Crystal & Symmetry & Functional & Result \\
\hline
Hf2WPt & P4/mmm & rSCAN & cell volume V 71.88 Å³; number of formula units Z 1; volume per atom 17.97 Å³ \\
CoNiCuAl$_3$ & Amm2 & DFT (PBEsol) & cell volume V (12 atoms) 143.2 Å³ \\
K$_3$Cu$_3$Th$_2$S$_7$ & Cmcm & DFT (PBEsol) & volume of the unit cell 1372 Å³; number of formula units Z 4 \\
ScMg$_3$B$_8$ & Fmmm & r2SCAN meta-GGA & unit cell volume 465.1 Å³; number of formula units Z 4 \\
La$_8$As$_3$Te$_4$Se & R-3m & r²SCAN+rVV10 & unit cell volume (hexagonal axes) 1506 Å³; number of atoms in the cell 48 \\
NaCaZrTaO6 & P21 & r2SCAN meta-GGA & unit cell volume 246.6 Å³; number of atoms in the cell 20 \\
CaF2 & P42/mnm & SevenNet-l3i5+D3(BJ) (machine-learned potential) & volume of the conventional unit cell 96.25 Å³; number of atoms in the cell 6 \\
CaTi2SnO6 & P4/mmm & DFT (PBEsol) & unit cell volume (10 atoms) 116.0 Å³ \\
AgLi$_3$Se$_2$ & R-3m & PET-MAD-S 1.6 (machine-learned potential) & cell volume (hexagonal axes, 18 atoms) 318.0 Å³ \\
SrCd$_2$TeO$_6$ & P2$_1$ & r²SCAN+rVV10 & cell volume (20 atoms) 260.4 Å³; volume per atom 13.02 Å³ \\
Zr$_4$BN$_3$ & Pm-3m & OFR2 & unit cell volume (Z = 1) 99.76 Å³ \\
HfW$_2$TiO$_8$ & Pmmm & DFT (PBE) & conventional cell volume (12 atoms) 140.1 Å³ \\
SrCrTiO6 & P-1 & r2SCAN meta-GGA & volume of the unit cell (Z = 2) 229.1 Å³ \\
orthorhombic silver chromate & - & r2SCAN meta-GGA & volume of the conventional unit cell (Z = 4) 383.6 Å³; volume per atom 13.70 Å³ \\
YInN$_2$ & I4$_1$/amd & DFT (PBEsol) & cell volume (Z = 4) 216.1 Å³ \\
NbW$_2$MoO$_8$ & Cmmm & DFT (PBE) & unit-cell volume (24 atoms) 275.9 Å³; volume per atom 11.50 Å³ \\
SrTaO$_3$ & I4/mcm & SevenNet-0 (machine-learned potential) & volume of the conventional unit cell (20 atoms) 269.2 Å³ \\
InGaAl2P4 (indium gallium aluminum phosphide) & P222, No. 16 & DFT (PBEsol) & cell volume V (8 atoms) 136.7 Å³ \\
La$_6$As$_3$P & Cm & rev-vdW-DF2 & cell volume (20 atoms) 661.8 Å³ \\
Sc4AlInN6 & Cmmm & DFT (PBE) & cell volume V (Z = 2) 271.9 Å³; volume per atom 11.33 Å³ \\
L12-ordered CoPt$_3$ & - & DFT (PBEsol) & cell volume V (Z = 1) 56.24 Å³ \\
Au$_2$I$_3$Br & P-1 & r²SCAN+rVV10 & cell volume V 419.8 Å³; number of atoms in the cell 12 \\
Sc3Sb & Pm-3n & OFR2 & conventional cell volume (Z = 2) 178.9 Å³; volume per atom 22.37 Å³ \\
CoPd$_2$Ni$_5$Si$_8$ & Pm & MACE-MPA-0 (machine-learned potential) & conventional cell volume (16 atoms) 202.9 Å³ \\
LaCCl & C2/m & r²SCAN+rVV10 & volume of the conventional unit cell 277.8 Å³; number of atoms in the cell 12 \\
Bi$_2$CdSe$_4$ & R-3m & r²SCAN+rVV10 & volume of the unit cell (hexagonal axes, Z = 3) 571.4 Å³ \\
NaTl$_2$PuCl$_6$ & P2$_1$/c & r²SCAN+rVV10 & unit-cell volume 574.4 Å³; number of formula units Z 2 \\
lithium antimonate & Pnna & r²SCAN+rVV10 & cell volume (20 atoms) 214.6 Å³ \\
ScAlCO & P3m1 & r2SCAN meta-GGA & unit cell volume (4 atoms) 46.40 Å³; volume per atom 11.60 Å³ \\
SnRu$_2$Mo$_4$Se$_8$ & P-1 & r²SCAN+rVV10 & unit-cell volume 307.7 Å³; number of atoms in the cell 15 \\
rhombohedral cesium germanium chloride & R3m & revPBE+D3 & volume of the conventional unit cell (hexagonal axes, Z = 3) 485.2 Å³ \\
indium(I) bromide & Pm-3m & DFT-LDA & volume of the conventional unit cell (2 atoms) 55.24 Å³ \\